DFT results

Calculations on p-type transport in Sr6ScAl(BO3)6 (space group R-3, No. 148) with r²SCAN + SOC (remark: The holes are so heavy that they may hop rather than move in bands, which the calculation assumes) yield a thermoelectric power at 300 K and a carrier density of 1e+18 cm⁻³ of 792 μV/K, a thermoelectric power at 300 K and a carrier density of 1e+19 cm⁻³ of 594 μV/K, a thermoelectric power at 300 K and a carrier density of 1e+20 cm⁻³ of 395 μV/K and a thermoelectric power at 300 K and a carrier density of 1e+21 cm⁻³ of 196 μV/K.

Calculations on S on the O site in monoclinic Y2O3 (2a (0, 0, 0)) with r²SCAN with HSE06 band edges (remark: further charges may be stable) yield a transition level (0/4+) above E_v of 0.95 eV, a transition level (0/4+) below E_c of 4.66 eV, an acceptor level (-/0) above E_v of 5.35 eV, an acceptor level (-/0) below E_c of 0.26 eV and a double acceptor level (2-/-) above E_v of 5.44 eV.

Calculations on ZrPd2Mg (space group P63/mmc, No. 194) with DFT-PBEsol yield a frequency of the lowest Γ-point optical mode (negative values denote imaginary frequencies) of 67.97 cm-1, a phonon-limited basal-plane resistivity at 300 K of 28.01 μΩ cm, a ρ_ph(300 K) along c of 19.05 μΩ cm, a total EPC strength λ of 0.351 and an electron mean free path at 300 K of 5.957 nm.

With DFT (r2SCAN), we obtain for CuZrTiO5 (space group P212121, No. 19) a square root of the a-axis mean-square displacement of Cu at 298 K of 0.090 Å, an rms displacement of Cu along the b axis at 298 K of 0.072 Å, an rms displacement of Cu along c at 298 K of 0.081 Å, a square root of the a-axis mean-square displacement of Zr at 298 K of 0.068 Å, an rms displacement of Zr along the b axis at 298 K of 0.071 Å and an rms displacement of Zr along c at 298 K of 0.075 Å.

Calculations on Li2Cu2O(SO4)2 (space group P42, No. 77) with DFT (r2SCAN) yield an electron effective mass along c of 3.1 m0.

Calculations on Cd on the Nb site in AlB2-type NbB2 (1-in-8 replacement) with BLYP yield a mean density of states in a window of roughly ±0.4 eV centred on E_F of 0.349 states/eV per atom.

With hybrid DFT (HSE06), we obtain for Ba2GaSnAs (space group P21/m) a computed bandgap of 0.22 eV.

Calculations on Y4Rh3Pt (space group P4/mmm) with hybrid DFT (HSE06) yield a mean density of states in a window of roughly ±0.2 eV centred on E_F of 0.362 states/eV per atom.

Calculations on Pm-3m HfRu(110) on Fd-3m Ge(110) with r²SCAN+rVV10 yield a minimum interfacial distance of 2.51 Å and an interface dipole (ID) of -0.19 eV.

With DFT (r2SCAN), we obtain for a neutral Sc vacancy in ScSeS (space group C2/m) a change in net magnetic moment per vacancy of 0.00 Bohr magnetons.

With r²SCAN with HSE06 band edges, we obtain for Si on N's site in γ-Si3N4 (space group Fd-3m) (in the growth that favours it most) a defect formation energy at the valence band maximum (q = +2) of 3.02 eV, a defect formation energy at the valence band maximum (q = +1) of 5.83 eV, a defect formation energy at the valence band maximum (q = 0) of 8.91 eV and a defect formation energy at the valence band maximum (q = -1) of 12.57 eV.

Calculations on Li on the Pd site in PdZn7 (space group Fm-3m, No. 225) (1-in-4 replacement) with MS1 (remark: doubtful: it includes the strain energy of another functional's geometry) yield a ΔE_sub of 0.84 eV.

Calculations on neutral Mn on the La site in LaMnO3 (space group Pnma, No. 62) (calculated in a cell of 40 atoms) with r²SCAN+rVV10 yield a net μ_spin per cell of 36 Bohr magnetons and a largest atomic spin magnetic moment of 4.300 Bohr magnetons.

With r²SCAN+rVV10, we obtain for Cs2LiSbCl6 (space group Fm-3m, No. 225) a frequency of the uppermost Cl NQR line of 10.9 MHz.

Calculations on In5GaP4Sb2 (space group C222) (+1% uniaxial strain along [010]) with hybrid DFT (HSE06) yield a computed bandgap of 0.62 eV.

Calculations on R32 Ni3Se2(01-12) on R-3m LaSb5O12(10-14) with r²SCAN+rVV10 yield a minimum interfacial distance of 1.79 Å and an interface dipole (ID) of 0.393 eV.